Simulation summary

According to r²SCAN, SrCoRhP₂ (space group #119) has a volume of the unit cell of 177.3 Å³ and a number of formula units Z of 2.

According to r²SCAN, Ca₃Ge₅ (space group #189) has a volume of the conventional unit cell of 187.9 Å³ and a number of formula units Z of 1.

According to r2SCANh, MgFe₃Cr₈O₁₆ (space group #115) has a volume of the unit cell (28 atoms) of 290.6 Å³ and a volume per atom of 10.38 Å³.

At the HSE level, TaPbSe2 (space group P63/mmc) shows a unit-cell volume of 194.0 Å³, a number of atoms in the cell of 8 and a volume per atom of 24.25 Å³.

At the r²SCAN level, Sr₂In (space group #62) shows a unit cell volume of 472.4 Å³ and a number of formula units Z of 4.

According to r²SCAN, Lu₂IBr₅ (space group #5) has a unit cell volume of 1534 Å³ and a number of atoms in the cell of 32.

According to GGA-PBEsol, CrAg5 (space group Cmmm) (remark: doubtful: it relaxed to a cell whose proportions differ from the given one's by over 8%) has a volume of the conventional unit cell (12 atoms) of 197.5 Å³.

According to SevenNet-l3i5 (machine-learned potential), B2 IrAl (space group #221) has a unit-cell volume of 27.46 Å³, a number of formula units Z of 1 and a volume per atom of 13.73 Å³.

According to SevenNet-l3i5 (machine-learned potential), Li2AlH5 (space group P4/mmm) has a conventional cell volume of 77.58 Å³ and a number of atoms in the cell of 8.

At the r²SCAN level, Cs₅AgAs₂ (space group #166) shows a volume of the conventional unit cell (hexagonal axes) of 979.7 Å³ and a number of formula units Z of 3.

At the EAM (force field) level, TiAu₃ (space group #139) (remark: doubtful: it relaxed to a cell whose proportions differ from the given one's by over 8%) shows a unit cell volume (8 atoms) of 140.1 Å³.

According to MACE-MPA-0 (machine-learned potential), Zn₂GeSiN₄ (space group #7) has a conventional cell volume of 179.8 Å³ and a number of atoms in the cell of 16.

According to MACE-MPA-0 (machine-learned potential), Ru2PtNi (space group P4mm) has a unit cell volume (Z = 1) of 54.81 Å³.

According to DFT-LDA, LaY₂RhPd₂Al₃ (space group #38) has a volume of the conventional unit cell of 348.0 Å³, a number of atoms in the cell of 18 and a volume per atom of 19.33 Å³.

According to r2SCAN+rVV10, CoTa₄Te₄ (space group #83) has a cell volume V (18 atoms) of 523.3 Å³.

At the GGA-PBE level, Mo₃Si₄N₉ (space group #187) shows a unit cell volume of 180.5 Å³, a number of atoms in the cell of 16 and a volume per atom of 11.28 Å³.

At the DFT-LDA level, TiRh₂In (space group #225) shows a unit-cell volume (16 atoms) of 239.1 Å³.

At the r²SCAN level, Na₃AcO₃ (space group #221) shows a cell volume V (7 atoms) of 124.5 Å³.

According to GGA-PBEsol, TaRu₈ (space group #139) has a unit cell volume (18 atoms) of 249.3 Å³.

According to GGA-PBEsol, SrMg4 (space group I4/m) has a volume of the unit cell (10 atoms) of 273.9 Å³.

At the PET-OMat-S (machine-learned potential) level, Nb₃Ru₄Ag (space group #139) shows a unit-cell volume (Z = 2) of 255.6 Å³.

According to GGA-PBEsol, FePt₂Ni (space group #65) has a unit cell volume of 105.6 Å³ and a number of atoms in the cell of 8.

According to GGA-PBEsol, Ba₃ZnN₂O (space group #123) has a unit-cell volume (7 atoms) of 149.8 Å³.

According to r2SCAN+U, RbK₂CrF₆ (space group #225) has a conventional cell volume (40 atoms) of 720.8 Å³.